DFT results

Compound, Space group, Theory, Result
Pb4SBr6, Cm, r2SCAN+rVV10, mean Bader charge (Pb) 1.18 e; mean Bader charge (S) -0.98 e; mean Bader charge (Br) -0.62 e
Y6SiTe3S2, C2/m, r2SCAN+rVV10, mean Bader charge (Y) 1.68 e; mean Bader charge (Si) -2.37 e; mean Bader charge (Te) -1.43 e; mean Bader charge (S) -1.72 e
K3CeBr6, P2_1/c, r2SCAN+U, mean Bader charge (K) 0.86 e; mean Bader charge (Ce) 2.00 e; mean Bader charge (Br) -0.76 e
BaSrCa2Ag4, R-3m, r2SCAN, mean Bader charge (Ba) 1.10 e; mean Bader charge (Sr) 1.30 e; mean Bader charge (Ca) 1.32 e; mean Bader charge (Ag) -1.26 e
Ag2MgAlSe4, I-4, r2SCAN+rVV10, mean Bader charge (Ag) 0.37 e; mean Bader charge (Mg) 1.64 e; mean Bader charge (Al) 2.23 e; mean Bader charge (Se) -1.15 e
CaAg2, Fd-3m, r2SCAN, mean Bader charge (Ca) 1.36 e; mean Bader charge (Ag) -0.68 e
Zr4VGa3, I4/mcm, r2SCAN, mean Bader charge (Zr) 1.11 e; mean Bader charge (V) 0.45 e; mean Bader charge (Ga) -1.63 e
LuCl3, C2/m, r2SCAN+rVV10, mean Bader charge (Lu) 2.13 e; mean Bader charge (Cl) -0.71 e